Experimentally, CaSnO3 (Pnma) has a thermal conductivity of 0.0302 W/(cm K) (ceramic, 317.9 K, sample density 5.08 g/cm3, water absorption 0.57%, longitudinal heat flow). hybrid DFT (HSE06) gives CaSnO3 (R-3, No. 148) (temperature: 300) a c-axis κ_l at T = 300 K obtained by solving the BTE at the HSE06 level of 9.13 W/mK.